First-principles data

Mg2MnNi2 (Immm) by DFT (r2SCAN) => E_hull 87 meV atom⁻¹, cohesive energy Ec 3.29 eV per atom, density of states at the Fermi energy 0.44 per eV per atom, bare electronic specific heat coefficient γ 5.20 mJ/(mol K²), density ρ 4.84 g cm⁻³
KAgRhF6 (P312) by DFT (r2SCAN) => E_hull 30 meV atom⁻¹, cohesive energy Ec 3.57 eV per atom, density of states at the Fermi energy 0.30 per eV per atom, bare electronic specific heat coefficient γ 6.30 mJ/(mol K²), density ρ 3.88 g cm⁻³
La3MgNi8 (R3m) by DFT (r2SCAN) => E_hull 3 meV atom⁻¹, cohesive energy Ec 4.49 eV per atom, density of states at the Fermi energy 0.51 per eV per atom, bare electronic specific heat coefficient γ 14.5 mJ/(mol K²), density ρ 8.15 g cm⁻³
Pd4AuHgAs (P4/mmm) by DFT (r2SCAN) => E_hull 0.0 meV atom⁻¹, cohesive energy Ec 3.62 eV per atom, density of states at the Fermi energy 0.20 per eV per atom, bare electronic specific heat coefficient γ 3.36 mJ/(mol K²), density ρ 12.75 g cm⁻³, formation energy per atom including spin-orbit coupling -0.317 eV per atom
LiNb3O8 (P21/c) by DFT (r2SCAN) => isochoric molar heat capacity at 50 K 25 J/(mol K), isochoric molar heat capacity at 100 K 85 J/(mol K), isochoric molar heat capacity at 200 K 176 J/(mol K), isochoric molar heat capacity at 298 K 224 J/(mol K), isochoric molar heat capacity at 600 K 275 J/(mol K), isochoric molar heat capacity at 1000 K 290 J/(mol K)
melilite-type La2Be2GeO7 by DFT (r2SCAN) => isochoric molar heat capacity at 50 K 28 J/(mol K), isochoric molar heat capacity at 100 K 82 J/(mol K), isochoric molar heat capacity at 200 K 163 J/(mol K), isochoric molar heat capacity at 298 K 212 J/(mol K), isochoric molar heat capacity at 600 K 270 J/(mol K), isochoric molar heat capacity at 1000 K 288 J/(mol K)
LaC (C2/m) by r2SCAN+rVV10 => E_hull 7 meV atom⁻¹, cohesive energy Ec 6.25 eV per atom, density of states at the Fermi energy 0.52 per eV per atom, bare electronic specific heat coefficient γ 2.44 mJ/(mol K²), density ρ 5.06 g cm⁻³
Zr3TiFe4H4 (Fmm2) by PBEsol+DMFT => electronic specific-heat coefficient γ 54.04 mJ/(mol K²)
Ti4ZnC2As (P-6m2) by DFT (r2SCAN) => E_hull 104 meV atom⁻¹, cohesive energy Ec 5.59 eV per atom, density of states at the Fermi energy 0.71 per eV per atom, bare electronic specific heat coefficient γ 13.44 mJ/(mol K²), density ρ 5.47 g cm⁻³
V5CrFe4 (P4/mmm) by PBEsol+DMFT => electronic specific-heat coefficient γ 76.67 mJ/(mol K²)
TiIr8 (I4/mmm) by DFT (r2SCAN) => E_hull 70 meV atom⁻¹, cohesive energy Ec 7.15 eV per atom, density of states at the Fermi energy 1.03 per eV per atom, bare electronic specific heat coefficient γ 21.78 mJ/(mol K²), density ρ 20.51 g cm⁻³, formation energy per atom including spin-orbit coupling -0.300 eV per atom
Ba(PF6)F (P-1) by DFT (r2SCAN) => lattice vibrational entropy at 50 K 30.6 J/(mol K), lattice vibrational entropy at 100 K 77.4 J/(mol K), lattice vibrational entropy at 200 K 152.1 J/(mol K), lattice vibrational entropy at 298 K 213.3 J/(mol K), lattice vibrational entropy at 600 K 345.6 J/(mol K), lattice vibrational entropy at 1000 K 453.6 J/(mol K)
Fe6GeSi (P4/mmm) by DFT (r2SCAN) => E_hull 8 meV atom⁻¹, cohesive energy Ec 4.71 eV per atom, density of states at the Fermi energy 0.39 per eV per atom, bare electronic specific heat coefficient γ 7.36 mJ/(mol K²), density ρ 7.55 g cm⁻³
Ni3GeSe5 (P2/m) by DFT (r2SCAN) => E_hull 64 meV atom⁻¹, cohesive energy Ec 3.67 eV per atom, density of states at the Fermi energy 0.27 per eV per atom, bare electronic specific heat coefficient γ 5.85 mJ/(mol K²), density ρ 6.66 g cm⁻³
amorphous Sn47Zn30Zr23 oxide by r2SCAN+rVV10 (remark: a learned potential made the glass) => lattice vibrational entropy at 300 K 2.44 k_B per atom, zero-point energy 65.8 meV atom⁻¹
SrLa2Co (R-3m) by DFT (r2SCAN) => E_hull 97 meV atom⁻¹, cohesive energy Ec 3.54 eV per atom, density of states at the Fermi energy 0.77 per eV per atom, bare electronic specific heat coefficient γ 7.20 mJ/(mol K²), density ρ 4.74 g cm⁻³
Ta6NbAl (Cmmm) by DFT (r2SCAN) => E_hull 61 meV atom⁻¹, cohesive energy Ec 7.29 eV per atom, density of states at the Fermi energy 1.02 per eV per atom, bare electronic specific heat coefficient γ 19.20 mJ/(mol K²), density ρ 14.15 g cm⁻³, formation energy per atom including spin-orbit coupling -0.072 eV per atom
Sc2InS (P63/mmc) by r2SCAN, harmonic, at constant volume => harmonic phonon specific heat Cph at 298 K using the r2SCAN functional 90.8 J/(mol K)
Sc2Ti2O7 (C2/m) by r2SCAN, harmonic => vibrational entropy S_vib at 298 K (r2SCAN) 192 J/(mol K), largest vibrational wavenumber at the Brillouin-zone centre (r2SCAN, LO shift omitted) 886 cm⁻¹, phonon ω_min (r2SCAN, negative if imaginary, else 0) 0 cm⁻¹, minimum optical phonon frequency at q = 0 (r2SCAN, imaginary given as negative) 103 cm⁻¹, average phonon frequency (r2SCAN) 387 cm⁻¹, DFT-r2SCAN zero point energy 72.0 meV atom⁻¹
MnNi3Ga2 (P4/mmm) by DFT (r2SCAN) => E_hull 56 meV atom⁻¹, cohesive energy Ec 4.15 eV per atom, density of states at the Fermi energy 0.47 per eV per atom, bare electronic specific heat coefficient γ 6.66 mJ/(mol K²), density ρ 8.50 g cm⁻³
Nb7Mo (I4/mmm) by DFT (r2SCAN) => E_hull 11 meV atom⁻¹, cohesive energy Ec 6.36 eV per atom, density of states at the Fermi energy 1.23 per eV per atom, bare electronic specific heat coefficient γ 23.12 mJ/(mol K²), density ρ 8.77 g cm⁻³
Ta2VMo (P4/mmm) by DFT (r2SCAN) => E_hull 63 meV atom⁻¹, cohesive energy Ec 6.66 eV per atom, density of states at the Fermi energy 0.98 per eV per atom, bare electronic specific heat coefficient γ 9.24 mJ/(mol K²), density ρ 12.84 g cm⁻³, formation energy per atom including spin-orbit coupling -0.117 eV per atom
Sc3Zn3Al2 (Cmcm) by DFT (r2SCAN) => E_hull 55 meV atom⁻¹, cohesive energy Ec 3.37 eV per atom, density of states at the Fermi energy 0.64 per eV per atom, bare electronic specific heat coefficient γ 12.00 mJ/(mol K²), density ρ 4.36 g cm⁻³
TiNi2Cu (Pmmn) by DFT (r2SCAN) => isochoric molar heat capacity at 50 K 16.0 J/(mol K), isochoric molar heat capacity at 100 K 53.6 J/(mol K), isochoric molar heat capacity at 200 K 83.6 J/(mol K), isochoric molar heat capacity at 298 K 92.0 J/(mol K), isochoric molar heat capacity at 600 K 97.6 J/(mol K), isochoric molar heat capacity at 1000 K 99.2 J/(mol K)